DFT results

r²SCAN+rVV10 gives trigonal Co2 Ir1 O6 in P-31m, No. 162 a net magnetic moment μ of 0.00 Bohr magnetons per atom.
r²SCAN+rVV10 predicts that trigonal Hf3 Mn1 Se7 in P-3, No. 147 has a net magnetic moment μ of 0.00 Bohr magnetons per atom.
r2SCAN predicts that BeAlSiO4(OH) in P21/c has a net magnetic moment μ of 0.00 Bohr magnetons per atom.
OFR2 predicts that D022 vanadium trialuminide in I4/mmm, No. 139 has a net magnetic moment μ of 0.00 Bohr magnetons per atom.
r²SCAN+rVV10 predicts that orthorhombic Cs2 Te2 in Pbam, No. 55 has a net magnetic moment μ of 0.00 Bohr magnetons per atom.
r²SCAN+rVV10 gives rhombohedral Bi5 Ru3 in R-3m, No. 166 (remark: the magnetic order is undecided) a net magnetic moment μ of 0.00 Bohr magnetons per atom.
r2SCAN gives cubic Cs1 O6 W2 in Fd-3m, No. 227 a net magnetic moment μ of 0.11 Bohr magnetons per atom.
r2SCAN gives orthorhombic In2 La8 Y1 in Immm, No. 71 a net magnetic moment μ of 0.00 Bohr magnetons per atom.
r²SCAN+rVV10 predicts that hexagonal Fe1 Pb1 in P6/mmm, No. 191 has a net magnetic moment μ of 1.33 Bohr magnetons per atom.
r2SCAN predicts that Ta5CrFe4 in P4/mmm has a net magnetic moment μ of 0.31 Bohr magnetons per atom.
r2SCAN predicts that TiAu3Zn5 in P63/mcm has a net magnetic moment μ of 0.00 Bohr magnetons per atom.
PBEsol gives cubic Al1 Fe1 La2 Se6 in Fm-3m, No. 225 a net magnetic moment μ of 0.25 Bohr magnetons per atom.
r²SCAN+rVV10 gives monoclinic Ag1 Cd3 Cl8 in C2/m, No. 12 a net magnetic moment μ of 0.00 Bohr magnetons per atom.
r²SCAN+rVV10 predicts that rhombohedral La1 Np3 Rb4 S8 in R-3m, No. 166 has a net magnetic moment μ of 0.75 Bohr magnetons per atom.
r²SCAN+D4 gives orthorhombic Ge2 S1 Se1 in Pmc2_1, No. 26 a net magnetic moment μ of 0.00 Bohr magnetons per atom.
r²SCAN+U predicts that rhombohedral F6 Fr1 U1 in R-3, No. 148 has a net magnetic moment μ of 0.12 Bohr magnetons per atom.
HSE06 gives cubic Ce3 Ga1 N1 in Pm-3m, No. 221 a net magnetic moment μ of 0.64 Bohr magnetons per atom.
r2SCAN predicts that triclinic Fe1 Ru3 V1 in P-1, No. 2 has a net magnetic moment μ of 0.00 Bohr magnetons per atom.
r²SCAN+rVV10 gives orthorhombic tellurium(IV) fluoride (TeF4) in P2_12_12_1, No. 19 a net magnetic moment μ of 0.00 Bohr magnetons per atom.
HSE06 predicts that MnFeIr4Co2 in Pmmm (1 + 1 superlattice) has a net magnetic moment μ of 1.29 Bohr magnetons per atom.
r2SCAN gives tetragonal O50 Si24 in I-4m2, No. 119 (remark: the magnetic order is undecided) a net magnetic moment μ of 0.01 Bohr magnetons per atom.
r2SCAN gives orthorhombic Co6 Mo1 Nb1 in Pmm2, No. 25 a net magnetic moment μ of 0.00 Bohr magnetons per atom.
r2SCAN predicts that monoclinic Cu1 Mg1 Na1 S4 Si1 in Pc, No. 7 has a net magnetic moment μ of 0.00 Bohr magnetons per atom.
r2SCAN predicts that orthorhombic Ca2 Pt2 Si1 in Fdd2, No. 43 has a net magnetic moment μ of 0.00 Bohr magnetons per atom.